At the HSE06 with spin–orbit coupling level, CB electrons in 2H-copper(I) aluminate (space group P63/mmc, #194) shows a thermopower at 300 K for a doping level of 1e+18 cm⁻³ of -466 μV/K, a thermopower at 300 K for a doping level of 1e+19 cm⁻³ of -272 μV/K, a thermopower at 300 K for a doping level of 1e+20 cm⁻³ of -102 μV/K and a thermopower at 300 K for a doping level of 1e+21 cm⁻³ of -61 μV/K.
At the r2SCAN+rVV10 level, RhNbF8 (space group C2/c, #15) shows a total magnetic moment per atom of 0.00 μB per atom.
At the r2SCAN level, Zr2PtSi2 (space group Immm, #71) shows a volume per atom of 16.9 A^3/atom.
At the r2SCAN+U+rVV10 level, RbCo2MnBr8 (space group R-3) shows a magnetic moment on the cobalt atom of 2.61 μ_B and a magnetic moment on the manganese atom of -4.34 μ_B.